PET-MAD-S 1.6 (machine-learned potential) run on Bi2AsS in R-3m (remark: doubtful: it relaxed to a cell whose proportions differ from the given one's by over 8%) finished: bulk modulus B = 64 GPa